First-principles data

crystal  space group  method  wave-like tunneling fraction of the lattice thermal conductivity at 300 K calculated with r2SCAN [%]  κ$_L$ anisotropy (max/min) at 300 K from the r²SCAN phonon BTE  smallest eigenvalue of the κ$_L$ tensor at 300 K (r2SCAN-BTE) [W/m·K]  mean fractional phonon linewidth ⟨Γ/ω⟩ at T = 300 K from r²SCAN [%]  BTE-calculated mean phonon thermal conductivity κ$_{ph}$ at 300 K using the r²SCAN functional [W/m·K]
AlIn$_3$O$_6$  R$\bar{3}$, #148  Boltzmann equation in r²SCAN  4.11  1.21  11.21  1.7  12.80